Task: estimate the r²SCAN result for Zr3Pd3Sb4 (I-43d, #220) (temperature: 300 K).
Answer: lattice thermal conductivity κ_L 2.1 W/(m K), isotopically pure lattice thermal conductivity 2.1 W/(m K), phonon thermal conductivity for a grain size of 100 nm 1.5 W/(m K), lattice thermal diffusivity (D_lat) 1.1 mm²/s, isochoric volumetric heat capacity 1.91 MJ/(m³ K) and C_v-weighted anharmonic phonon linewidth as % of frequency 1.1

Task: estimate the r2SCAN + SOC result for ZrSe2S (P21/m, #11) (remark: The undoped crystal's own electrons and holes change the coefficient by 10 μV/K or more up to 10¹⁸ per cm³ at 600 K and up to 10¹⁹ at 900 K, and the second set's often at heavier doping and lower temperature too. Those values, of which some even have their sign reversed, hang on the gap, and on giving electrons and holes the same relaxation time. r2SCAN usually makes a gap too narrow. HSE06 gives these bands a gap of 1.25 eV).
Answer: intrinsic Seebeck coefficient at 600 K with DOS scattering -676 uV/K and intrinsic Seebeck coefficient at 900 K with DOS scattering -476 uV/K

Q: What does r2SCAN + SOC give for electrons in KAlMo2O8 (P-3m1) (remark: The electrons are so heavy that they may hop rather than move in bands, which the calculation assumes)?
A: The highest power factor normalised by the relaxation time at 300 K is 19 ×10¹⁰ W/(m K² s), the highest power factor normalised by the relaxation time at 600 K is 20 ×10¹⁰ W/(m K² s) and the highest power factor normalised by the relaxation time at 900 K is 18 ×10¹⁰ W/(m K² s).

Task: estimate the HSE06 result for BaSrCaMgCd2Sb2As2 (Cm) (2 + 2 superlattice).
Answer: atomic volume 28.9 Å3/atom